Within DFT (r2SCAN), Ga1 Ir2 Zn2 in P4/mbm is found to have an energy above the convex hull of 95 meV atom⁻¹, an E_coh per atom of 4.29 eV per atom, a D(E_F) of 0.28 per eV per atom, a γ_bare of 3.30 mJ/(mol K²), a D_calc of 12.71 g/cm³ and a SOC-corrected formation energy of -0.260 eV per atom. Within PBEsol+DMFT, P2 Re1 V1 in P-3m1 is found to have an electronic specific heat coefficient of 6.044 mJ/(mol K²).